Crystal & Space group & Functional & Result \\
\hline
Al2AsP & P-4m2 & mBEEF & cell volume V 86.24 Å³; number of formula units Z 1; volume per atom 21.56 Å³ \\
RhSbSe & P2_13, no. 198 & HSE06 hybrid DFT & cell volume V 236.0 Å³; number of formula units Z 4; volume per atom 19.67 Å³ \\
beta-Nb2N & - & DFT (PBEsol) & cell volume V (Z = 3) 118.7 Å³ \\
Pd & - & AM05 & cell volume V (4 atoms) 58.16 Å³ \\
Ni2TaAl & Fm-3m & DFT-LDA & cell volume V (Z = 4) 201.9 Å³ \\
AgBi3S6 & P-1, no. 2 & PET-OMat-S (machine-learned potential) & cell volume V 253.6 Å³; number of atoms in the cell 10 \\
Sc2NiGe6 & Cmce, no. 64 & r2SCAN meta-GGA & cell volume V 1254 Å³; number of formula units Z 8 \\
alpha-NaFeO2-type SrHfN2 & R-3m & r2SCAN meta-GGA & cell volume V (hexagonal axes) 171.2 Å³; number of formula units Z 3 \\
La3S4 & I-43d, no. 220 & HSE06+D3 & cell volume V 629.2 Å³; number of formula units Z 4; volume per atom 22.47 Å³ \\
alpha-cristobalite SiO2 & P4_12_12, no. 92 & r2SCAN meta-GGA & cell volume V 171.8 Å³; number of formula units Z 4 \\
RbLi4Sb4 & Immm, no. 71 & r2SCAN+rVV10 & cell volume V 432.2 Å³; number of formula units Z 2 \\
SnGe & I-4m2, no. 119 & GFN1-xTB (tight binding) & cell volume V 79.96 Å³; number of formula units Z 2; volume per atom 19.99 Å³ \\
TcF4 & I-42m, no. 121 & r2SCAN meta-GGA & cell volume V (20 atoms) 294.4 Å³ \\
Si2CGe & Pm, no. 6 & PET-OMat-S (machine-learned potential) & cell volume V 130.6 Å³; number of atoms in the cell 8 \\
AgCdGaTe2Se & Cc & DFT (PBEsol) & cell volume V (Z = 4) 704.2 Å³ \\
Cs2Se & Fdd2 & r2SCAN meta-GGA & cell volume V 1158 Å³; number of formula units Z 8 \\
SrCuGe2 & P2_1/m, no. 11 & PET-MAD-S 1.6 (machine-learned potential) & cell volume V (Z = 2) 165.0 Å³ \\
Co3NiSi8 & R-3m & PET-OMat-S (machine-learned potential) & cell volume V (hexagonal axes) 463.3 Å³; number of atoms in the cell 36; volume per atom 12.87 Å³ \\
RbBaLuSeO6 & F-43m, no. 216 & r2SCAN meta-GGA & cell volume V (40 atoms) 529.6 Å³ \\
hexagonal close-packed Zr & - & B3LYP & cell volume V 48.10 Å³; number of atoms in the cell 2 \\
CaFeCoSi2 & I-4m2, no. 119 & DFT (PBEsol) & cell volume V 146.9 Å³; number of formula units Z 2 \\
Bi2O2Te & I4/mmm, no. 139 & HSE06 hybrid DFT & cell volume V (10 atoms) 200.6 Å³ \\
In4CN3 & Pm-3m, no. 221 & DFT (PBE) & cell volume V 108.8 Å³; number of atoms in the cell 8 \\
K3RbPd6Te8 & C2, no. 5 & DFT (PBE) & cell volume V 1146 Å³; number of formula units Z 2; volume per atom 31.82 Å³ \\
Cu6Sn & R-3m, no. 166 & r2SCAN meta-GGA & cell volume V (hexagonal axes, 21 atoms) 273.3 Å³ \\
In5GaAl2O12 & P1 & DFT (PBEsol) & cell volume V 229.9 Å³; number of formula units Z 1 \\
LaTc4Si2 & Cmmm, no. 65 & r2SCAN meta-GGA & cell volume V (14 atoms) 240.2 Å³ \\
HfNbTi2Si4 & Pmm2, no. 25 & DFT (PBE) & cell volume V 126.0 Å³; number of atoms in the cell 8 \\
Ti3Si & Pmmn, no. 59 & MS-PBEl & cell volume V 124.9 Å³; number of formula units Z 2 \\
RuAgCo & P3m1, no. 156 & PET-OMat-S (machine-learned potential) & cell volume V (Z = 2) 85.70 Å³ \\
Li2OsSi & I4/mmm, no. 139 & r2SCAN meta-GGA & cell volume V (16 atoms) 253.6 Å³ \\
LiScAuAl & F-43m, no. 216 & r2SCAN meta-GGA & cell volume V (Z = 4) 262.4 Å³ \\